Simulation summary

Task: estimate the r2SCAN result for orthorhombic Sr2MnHfS5 in Cmc2_1.
Answer: hole mass (along c) 3.8 m_e, hole mass (along b) 5.2 m_e and hole mass (along a) 12 m_e

Q: What does band alignment in G0W0 (on r²SCAN's bands) give for an orthorhombic YAsTe(101) slab in Pnma?
A: The surface ionisation energy by G0W0 at the most stable face is 4.71 eV and the surface electron affinity by G0W0 is 4.13 eV.

Q: What does HSE06 give for a monoclinic YAgS2(100) slab in P2/m (19.4 Å film)?
A: The surface energy is 0.32 J/m².

Q: What does r2SCAN give for InHfIrO6 in P42nm?
A: The gap slope with pressure is -0.5 meV/GPa, the computed gap slope with log volume is 0.10 eV, the computed least direct gap slope with log volume is -0.12 eV, the log moment slope with log volume is 0.15 and the hydrostatic bulk modulus is 216 GPa.

Task: estimate the LDA result for cubic TiMnFePt in F-43m.
Answer: magnetic moment 1.22 μB per atom

Task: estimate the r²SCAN+rVV10 with HSE06 band edges result for the point defect C_As in CuAu-ordered Ga2SbAs in P-4m2.
Answer: transition level above valence band (0/-1) 0.02 eV and transition level below conduction band (0/-1) 0.64 eV

Q: What does r2SCAN give for trigonal LaScCu2Ga2 in P-3m1?
A: The bulk modulus is 88 GPa.

Task: estimate the PBEsol result for monoclinic C4H7BrINTe2 in Cc (at 9 GPa).
Answer: volume 11.5 Å³ per atom

Task: estimate the HSE06 result for monoclinic K2HgNpS4 in P2/m.
Answer: computed least direct gap 1.99 eV

Q: What does r2SCAN give for the point defect Ge_Al in beta-CoAl (1 in 16)?
A: The lattice constant a is 2.824 Å, the mean distance from the doped site to its 8 nearest neighbours is 2.425 Å and the change in volume per atom is 0.121 %.

Q: What does r²SCAN+rVV10 give for Sn4AsSe3 in I4/mmm?
A: The colour CIELAB (L*) is 85, the colour CIELAB (a*) is -3, the colour CIELAB (b*) is 0.00 and the colour CIELAB (C*) is 3.

Task: estimate the r²SCAN+U+rVV10 result for tetragonal LiTlMnBr4 in I-4.
Answer: nearest neighbours (Li–Br) 2.50 Å, nearest neighbours (Mn–Br) 2.55 Å and nearest neighbours (Tl–Br) 3.28 Å

Q: What does HSE06 give for monoclinic Mg2Nb16C9 in C2/m (close pair) (remark: doubtful: it includes the strain energy of another functional's geometry)?
A: The interaction energy of the pair (negative for attraction) is -0.524 eV.

Task: estimate the r2SCAN result for SrInSn4 in F-43m.
Answer: electrons per atom (filled shells, Sn 5p) 2.6 and band centre from the Fermi level (filled shells, Sn 5p) -3.11 eV

Task: estimate the r2SCAN result for a tetragonal LaFe2Ge2(103) slab in I4/mmm (top layer Fe, then Ge).
Answer: work function 3.80 eV

Q: What does r²SCAN+rVV10 give for amorphous Ge28Sb27Te39Se6 (remark: a learned potential made the glass)?
A: The harmonic heat capacity (500 K) is 0.229 J/(g K) and the harmonic heat capacity (600 K) is 0.230 J/(g K).